According to DFT (r2SCAN), GaNbS2 (P-6m2) has a formation energy of -0.91 eV/atom.
At the DFT (r2SCAN) level, MgNi2Pt9 (P4/mmm) shows a formation energy of -0.27 eV/atom.
According to DFT (PBEsol), K3MoTe4 (I-43m) has a formation energy of -0.52 eV/atom.
At the r2SCAN+rVV10 level, Sr3CaIr (C2/c) shows a formation energy of -0.12 eV/atom.
At the DFT (r2SCAN) level, V4W4Cr (I4/mmm) shows a formation energy of -0.02 eV/atom.
According to SevenNet-0 (machine-learned potential), KBi2NbO6 (C2/m) has a formation energy of -1.85 eV/atom.
At the DFT (r2SCAN) level, HfTiSi2As2 (P4mm) shows a formation energy of -0.69 eV/atom.
According to r2SCAN+rVV10, TaSe3 (P21/m) has a formation energy of -0.76 eV/atom.
According to RPA@r2SCAN, TaNi3AlGa (P4mm) (remark: doubtful: it includes the strain energy of another functional's geometry) has a formation energy of -0.40 eV/atom.
At the DFT (PBEsol) level, HgTe (P42/mnm) shows a formation energy of -0.10 eV/atom. As measured, HgTe (F-43m) has a formation enthalpy of -33.89 kJ/mol.
At the r2SCAN+U+rVV10 level, Tl2PbVCl6 (P-1) shows a formation energy of -1.34 eV/atom.
At the DFT (r2SCAN) level, TaV2Pt (Ama2) shows a formation energy of -0.47 eV/atom.
At the DFT (r2SCAN) level, NaZr7Si7Te7 (Fmmm) shows a formation energy of -0.91 eV/atom.
According to DFT (r2SCAN), Co2Si (P63/mmc) has a formation energy of -0.21 eV/atom. Experimentally, Co2Si (Co2Si type, orthorhombic, Pnma) has a formation enthalpy of -0.399 eV/atom.
At the PET-OMat-S (machine-learned potential) level, TiCo8 (I4/mmm) shows a formation energy of -0.08 eV/atom.
According to DFT-LDA, InAl3N3P (Amm2) has a formation energy of -0.80 eV/atom.
At the DFT (r2SCAN) level, YAgSn (P4/nmm) shows a formation energy of -0.63 eV/atom.
According to DFT (r2SCAN), PtCu5Zn6 (Cmmm) has a formation energy of -0.19 eV/atom.
At the r2SCAN+D3(BJ) level, AgSeO2F (P21/m) (remark: doubtful: it includes the strain energy of another functional's geometry) shows a formation energy of -0.86 eV/atom.
According to BLYP, zincochromite (ZnCr2O4) has a formation energy of -2.01 eV/atom. As measured, it has a formation enthalpy of -1554 kJ/mol, or -2.3008 eV/atom (298 K).
According to hybrid DFT (HSE06), BeZnSn2As4 (I-42m) has a formation energy of -0.25 eV/atom.
According to r2SCAN+rVV10, InSbTe (Pnma) has a formation energy of -0.30 eV/atom.
According to DFT-LDA, Li2InAlSe2S2 (C2) has a formation energy of -1.08 eV/atom.
According to DFT (r2SCAN), Na4Si2Se5 (P-1) has a formation energy of -1.06 eV/atom.